Simulation summary

At the r2SCAN level, SrFeAuP in P4/nmm shows an energy above hull (E_hull) of 57 meV per atom, an energy of cohesion of 4.05 eV per atom, a DOS at the Fermi level of 0.33 per eV per atom, a bare Sommerfeld coefficient of 3.08 mJ/(mol K²), a ρ_calc of 7.52 g/cm³ and a DFT+SOC formation energy of -0.735 eV per atom. At the PBEsol level, GaCaN in P4/nmm shows an entropy S at T = 298.15 K of 77.19 J/(mol K). According to r2SCAN+rVV10, Th₆As₂P₃S in C2/m has an energy above hull (E_hull) of 6 meV per atom, an energy of cohesion of 6.58 eV per atom, a DOS at the Fermi level of 0.53 per eV per atom, a bare Sommerfeld coefficient of 15.1 mJ/(mol K²), a ρ_calc of 9.08 g/cm³ and a DFT+SOC formation energy of -1.753 eV per atom. At the a learned potential, harmonic, at constant volume, without any electrons' part, on a structure that the potential relaxed and DFT didn't level, antiperovskite SnLa₃N (at: M) shows a constant-volume heat capacity CV at 298 K (MLIP, harmonic approximation) of 118.0 J/(mol K).